DFT results

BeSiAsP in No. 9 | r2SCAN meta-GGA | Debye-averaged speed of sound 5.03 km s⁻¹ | maximum sound velocity over all directions 7.84 km s⁻¹ | slowest speed of sound in any crystal direction 3.97 km s⁻¹ | polycrystalline specific acoustic impedance ρv_L 24.9 MRayl | minimum lattice thermal conductivity at 300 K (Cahill model) 1.11 W m⁻¹ K⁻¹
CaGaAlAs2 in No. 160 | r2SCAN+rVV10 | Debye-averaged speed of sound 3.57 km s⁻¹ | maximum sound velocity over all directions 6.00 km s⁻¹ | slowest speed of sound in any crystal direction 2.72 km s⁻¹ | polycrystalline specific acoustic impedance ρv_L 22.7 MRayl | minimum lattice thermal conductivity at 300 K (Cahill model) 0.75 W m⁻¹ K⁻¹